Computed values

ordered Ba₀.₈Sr₀.₂O in No. 87
functional: r2SCAN meta-GGA
conventional cell volume (20 atoms): 409.2 Å³
volume per atom: 20.46 Å³

SnTaBa₂O₆ in No. 123
functional: DFT-LDA
conventional cell volume (Z = 1): 140.1 Å³

shandite Sn₂Co₃S₂
functional: r2SCAN meta-GGA
conventional cell volume (hexagonal axes, 21 atoms): 324.0 Å³

InTh₅As₄ in No. 63
functional: r2SCAN meta-GGA
conventional cell volume: 1114 Å³
number of formula units Z: 4
volume per atom: 27.85 Å³

Ni₅Ir₄ in No. 139
functional: r2SCAN+rVV10
conventional cell volume (18 atoms): 218.5 Å³

WTaGeSi₃ in No. 99
functional: HSE06 hybrid DFT
conventional cell volume (6 atoms): 85.81 Å³

BiPtTi₆ in No. 200
functional: r2SCAN meta-GGA
conventional cell volume: 136.6 Å³
number of atoms in the cell: 8
volume per atom: 17.07 Å³

CdFeSi₅ in No. 40
functional: optPBE-vdW
conventional cell volume (Z = 4): 454.4 Å³

Au₄Ag₄Cu in No. 139
functional: r2SCAN meta-GGA
conventional cell volume (18 atoms): 302.2 Å³

ScBi₃Se₆ in No. 148
functional: r2SCAN+rVV10
conventional cell volume (hexagonal axes, Z = 6): 1776 Å³

ordered Al₀.₇₅In₀.₂₅As in No. 215
functional: GFN1-xTB (tight binding)
conventional cell volume (8 atoms): 180.8 Å³
volume per atom: 22.60 Å³

PtSrAs in No. 187
functional: MACE-MPA-0 (machine-learned potential)
conventional cell volume: 71.55 Å³
number of formula units Z: 1